Calculated properties

DFT-PBEsol gives HfZr6N7 [R-3m, no. 166] a density of states within about 0.4 eV of the Fermi level of 0.325 states/eV per atom.
DFT-PBEsol predicts that ZrNbVN3 [P-3m1, no. 164] has a density of states within about 0.4 eV of the Fermi level of 0.373 states/eV per atom, a shear modulus (Hill average) of 165.6 GPa, a Young's modulus (Hill average) of 420.8 GPa, an elastic constant C11 of 544.4 GPa, an elastic constant C12 of 188.1 GPa and an elastic constant C13 of 164.6 GPa.
OFR2 gives PbTa5Ge6 [Cmmm] a density of states within about 0.4 eV of the Fermi level of 0.543 states/eV per atom.
DFT-HSE06 predicts that Gd incorporated on the Y sublattice (14-fold site) in Y6RuIn2 [P31m, no. 157] (site fraction 1/18) has a density of states within about 0.4 eV of the Fermi level of 0.845 states/eV per atom, a spin polarisation near the Fermi level of 2.79 %, a net spin moment of the cell of 8.84 μB and a largest spin moment on one atom of 7.313 μB.
WC predicts that Ni3AgAu2In6 [R-3, no. 148] ((0001) plane strained biaxially by +4.5%) has a density of states within about 0.4 eV of the Fermi level of 0.495 states/eV per atom.
BEEF-vdW gives Sr2Rh5Zn5 [Pmmm, no. 47] a density of states within about 0.4 eV of the Fermi level of 0.617 states/eV per atom.
DFT-PBEsol predicts that Be incorporated on the Pt sublattice in delafossite PtCoO2 (site fraction 1/7) has a density of states within about 0.4 eV of the Fermi level of 0.194 states/eV per atom.
DFT-r2SCAN gives Zr4Mn [I4/m, no. 87] a density of states within about 0.4 eV of the Fermi level of 1.020 states/eV per atom.
DFT-PBEsol gives NpNi2 [R-3m, no. 166] (uniaxially strained by +0.5% along [0001]) a density of states within about 0.4 eV of the Fermi level of 1.950 states/eV per atom.
DFT-HSE06 predicts that Mn substituting for Al (site 1 of 3) in TiAl2 [Cmmm] (1 in 24) has a density of states within about 0.4 eV of the Fermi level of 0.356 states/eV per atom, a spin polarisation near the Fermi level of -2.22 % and a largest spin moment on one atom of 4.136 μB.
vdW-DF3-opt2 gives a neutral Sc-on-Zn antisite defect (12-fold site) in ScZn2 [P6_3/mmc, no. 194] (36-atom supercell) a density of states within about 0.4 eV of the Fermi level of 0.882 states/eV per atom.
DFT-PBEsol predicts that In2AlN2As [P3m1, no. 156] has a density of states within about 0.4 eV of the Fermi level of 0.272 states/eV per atom.
SCAN gives RuSn [Pm-3m, no. 221] (remark: doubtful) a density of states within about 0.4 eV of the Fermi level of 0.358 states/eV per atom.
DFT-HSE06 gives Hf4GaO8 [F-43m] (-1.5% biaxial strain in the (001) plane, other dimensions held) a density of states within about 0.4 eV of the Fermi level of 0.195 states/eV per atom, an energy relative to the unstrained cell of 5.492 meV/atom and a mean in-plane stress, positive in tension of -3.979 GPa.
DFT-r2SCAN gives a neutral Zr-on-Pd antisite defect in ZrPdIn2 [P4/mmm, no. 123] (32-atom supercell) a density of states within about 0.4 eV of the Fermi level of 0.459 states/eV per atom.
DFT-HSE06 predicts that CdGd3O [R-3m, no. 166] (uniaxially strained by -1% along [0001]) has a density of states within about 0.4 eV of the Fermi level of 0.480 states/eV per atom and a largest spin moment on one atom of 7.087 μB.
DFT-HSE06 gives AgInSeTe [R3m, no. 160] a density of states within about 0.4 eV of the Fermi level of 0.174 states/eV per atom.
DFT-r2SCAN predicts that Nb6MoMn [Pmmm, no. 47] has a density of states within about 0.4 eV of the Fermi level of 0.852 states/eV per atom and an energy relative to the I4/mmm order of -4.705 meV/atom.
rMS-RPBEl gives Mo4AlRuN2 [P-6m2] (2 + 2 superlattice) a density of states within about 0.4 eV of the Fermi level of 0.653 states/eV per atom.
AM05 predicts that MgHfIr2 [Immm, no. 71] has a density of states within about 0.4 eV of the Fermi level of 0.227 states/eV per atom.
HSE12s predicts that vanadium incorporated on the Ta sublattice in Ta2RhAl3 [P6_3/mmc, no. 194] (site fraction 1/12) has a density of states within about 0.4 eV of the Fermi level of 0.495 states/eV per atom.
v2-sregTM gives Ba3SrNi2Sb2O12 [P-4m2] (on the lattice of Ba3SrNi2Bi2O12) a density of states within about 0.4 eV of the Fermi level of 0.555 states/eV per atom, a spin polarisation near the Fermi level of 17.65 % and a largest spin moment on one atom of 1.133 μB.
WC gives Pt2Ni3CuAl6 [Amm2, no. 38] a density of states within about 0.4 eV of the Fermi level of 0.335 states/eV per atom.
DFT-r2SCAN predicts that InP (indium phosphide) [P6_3/mmc, no. 194] has a density of states within about 0.4 eV of the Fermi level of 0.324 states/eV per atom and a highest zone-centre vibration of the computed cell of 261.6 cm⁻¹.
DFT-r2SCAN gives HfRhP [Pnma] (-1.5% biaxial strain in the (001) plane) a density of states within about 0.4 eV of the Fermi level of 0.186 states/eV per atom, an energy relative to the unstrained cell of 8.496 meV/atom and a mean in-plane stress, positive in tension of -6.159 GPa.
DFT-PBEsol predicts that neutral B at an interstitial site in Mn3Fe3Ge2 [P-6m2, no. 187] (24-atom supercell) has a density of states within about 0.4 eV of the Fermi level of 1.024 states/eV per atom, a spin polarisation near the Fermi level of -2.44 %, a net spin moment of the cell of 27.19 μB and a largest spin moment on one atom of 1.729 μB.
SOGGA gives Ca6ZnGa [I4/mmm, no. 139] a density of states within about 0.4 eV of the Fermi level of 0.853 states/eV per atom.
r²SCAN+rVV10+SOC predicts that AuCu2 [I41/amd] has a density of states within about 0.4 eV of the Fermi level of 0.274 states/eV per atom.
SOGGA11 gives Zr5Te6 [P-3m1, no. 164] a density of states within about 0.4 eV of the Fermi level of 0.616 states/eV per atom.
rev-vdW-DF2 gives Nb2Mo3Se10 [Cm, no. 8] a density of states within about 0.4 eV of the Fermi level of 0.317 states/eV per atom.
r²SCAN+rVV10 predicts that Sb incorporated on the As sublattice (4-fold site) in Ca2TiRh4As3 [P-4m2, no. 115] (site fraction 1/9) has a density of states within about 0.4 eV of the Fermi level of 0.575 states/eV per atom.
TM gives ordered YMg0.5Zn11.5 [Cm, no. 8] a density of states within about 0.4 eV of the Fermi level of 0.229 states/eV per atom.